When gallium vacancy diffusion in β-Ga2O3 (3- charge state) is calculated with RPA+ on r2SCAN's orbitals (remark: not checked against measurements), the migration barrier (one hop, over the second shortest distance, 3.11 Å) is 2.44 eV.
When Bi6AsO12 (R-3, #148) is calculated with DFT (r2SCAN), the mean Bader basin volume (Bi) is 18.0 Å³, the mean Bader basin volume (As) is 6.3 Å³ and the mean Bader basin volume (O) is 13.7 Å³.
We ran r2SCAN+U on BaCrP2O7 (P-1) (at 300 K) and found that its median speed (heat carriers along the best direction) is 2.0 km/s and its median lifetime (heat carriers along the best direction) is 3.2 ps.
We ran r2SCAN+U+rVV10 on CsTlMoCl6 (P312, #149) and found that its energy above hull is 115 meV/atom, its density is 3.37 g/cm³ and its formation energy with spin-orbit coupling is -1.340 eV/atom.